r2SCAN meta-GGA gives a-Ge8Se55Si37 (remark: a learned potential made the glass) a static relative permittivity of 8.544.
r2SCAN meta-GGA predicts that a complex of Mg on the Hf site and H in an interstitial position (Mg_Hf–H_i) in HfO2 in Pca2_1 (remark: the host may rearrange around Mg_Hf–H_i(+1)) has a (1+/1−) charge transition level above the VBM of 0.19 eV.